Computed values

PBEsol+DMFT run on hexagonal Sc6RuS2 (P-62m) finished: electronic heat capacity coefficient γ = 16.812 mJ/(mol K²)
r2SCAN run on tetragonal MnNi12Zn3 (P4/mmm) finished: energy above hull = 19 meV/atom, cohesive energy = 4.09 eV/atom, states at Fermi level = 0.68 per eV per atom, unenhanced Sommerfeld coefficient = 25.6 mJ/(mol K²), density = 8.98 g/cm³
PBEsol run on Sc2Te3 (R-3c) finished: lowest optical phonon at the zone centre (negative if imaginary) = 54.72 cm⁻¹, mean linear thermal expansion coefficient at 300 K = 10.40 10⁻⁶/K, mean Grüneisen parameter at 300 K = 1.180, heat capacity at constant pressure at 300 K = 121.15 J/(mol K), entropy at 298.15 K = 202.60 J/(mol K)
PBEsol+DMFT run on orthorhombic VWCN (Amm2) finished: electronic heat capacity coefficient γ = 1.396 mJ/(mol K²)
r2SCAN run on monoclinic Ba5Al2Ge7 (C2/m) finished: energy above hull = 3 meV/atom, cohesive energy = 3.81 eV/atom, states at Fermi level = 0.32 per eV per atom, unenhanced Sommerfeld coefficient = 10.5 mJ/(mol K²), density = 5.08 g/cm³
r2SCAN+rVV10 run on orthorhombic Y4GaTe3 (Cmmm) finished: energy above hull = 11 meV/atom, cohesive energy = 4.91 eV/atom, states at Fermi level = 0.32 per eV per atom, unenhanced Sommerfeld coefficient = 6.08 mJ/(mol K²), density = 5.90 g/cm³, formation energy with spin-orbit coupling = -1.410 eV/atom
r2SCAN run on rhombohedral Sc3TiNb3N8 (R-3m) finished: energy above hull = 80 meV/atom, cohesive energy = 6.64 eV/atom, states at Fermi level = 0.23 per eV per atom, unenhanced Sommerfeld coefficient = 8.2 mJ/(mol K²), density = 5.65 g/cm³
r2SCAN+rVV10 run on a-Si0.78B0.13Ca0.09O0.395N0.967 (remark: a learned potential made the glass) finished: vibrational entropy at 300 K = 1.38 k_B per atom, zero-point energy = 110 meV/atom
r2SCAN run on orthorhombic ZrCoAu (Cmcm) finished: energy above hull = 51 meV/atom, cohesive energy = 5.02 eV/atom, states at Fermi level = 0.43 per eV per atom, unenhanced Sommerfeld coefficient = 3.06 mJ/(mol K²), density = 11.45 g/cm³, formation energy with spin-orbit coupling = -0.423 eV/atom
r2SCAN+DMFT at 600 K with a fixed double counting run on monoclinic Ti5TaC5 (C2/m) finished: magnetic ions' share of the states at the poorer edge of the gap by DMFT, taken as 0 if there is no gap or a wide band sets it = 0.00 %, electronic heat capacity coefficient by DMFT = 9 mJ/(mol K²)
r2SCAN run on monoclinic Mg2Au6Sn (C2/m) finished: energy above hull = 57 meV/atom, cohesive energy = 3.34 eV/atom, states at Fermi level = 0.28 per eV per atom, unenhanced Sommerfeld coefficient = 5.94 mJ/(mol K²), density = 13.63 g/cm³, formation energy with spin-orbit coupling = -0.316 eV/atom
r2SCAN run on rhombohedral Eu3Pd2 (R-3) finished: energy above hull = 0.0 meV/atom, cohesive energy = 3.58 eV/atom, states at Fermi level = 0.76 per eV per atom, unenhanced Sommerfeld coefficient = 8.95 mJ/(mol K²), density = 8.04 g/cm³
r2SCAN run on tetragonal Cr3MnPt12 (P4/mmm) finished: energy above hull = 0.0 meV/atom, cohesive energy = 5.50 eV/atom, states at Fermi level = 1.06 per eV per atom, unenhanced Sommerfeld coefficient = 40.2 mJ/(mol K²), density = 17.82 g/cm³, formation energy with spin-orbit coupling = -0.364 eV/atom
PBEsol+DMFT run on trigonal NiSb4Te7 (P-3m1), at 4 GPa finished: electronic heat capacity coefficient γ = 18.72 mJ/(mol K²)
r2SCAN run on tetragonal Mo5GeB2 (I4/mcm) finished: energy above hull = 27 meV/atom, cohesive energy = 5.87 eV/atom, states at Fermi level = 0.60 per eV per atom, unenhanced Sommerfeld coefficient = 11.36 mJ/(mol K²), density = 9.27 g/cm³
r2SCAN run on tetragonal MoCoNi2 (I-4m2) finished: energy above hull = 71 meV/atom, cohesive energy = 4.88 eV/atom, states at Fermi level = 0.66 per eV per atom, unenhanced Sommerfeld coefficient = 6.24 mJ/(mol K²), density = 9.73 g/cm³